orthorhombic TiVW₂ in Immm by r2SCAN -> electrons per atom (filled shells, Ti 3d) 2.9, band centre from the Fermi level (filled shells, Ti 3d) -1.66 eV, electrons per atom (filled shells, V 3d) 3.9, band centre from the Fermi level (filled shells, V 3d) -1.51 eV, electrons per atom (filled shells, W 5d) 5.1, band centre from the Fermi level (filled shells, W 5d) -2.34 eV